In3Al2As2Sb3 (Imm2) by HISS+SOC -> calculated Eg^dir 0.858 eV